Calculated properties

1. Sr$_{2}$CaMgSe$_{4}$ (strontium calcium magnesium selenide) [P2/m, monoclinic], p-type carriers: r2SCAN + SOC S at carrier concentration 1e+18 cm⁻³ and T = 900 K 650 uV/K, S at carrier concentration 1e+19 cm⁻³ and T = 900 K 452 uV/K, S at carrier concentration 1e+20 cm⁻³ and T = 900 K 261 uV/K, S at carrier concentration 1e+21 cm⁻³ and T = 900 K 106 uV/K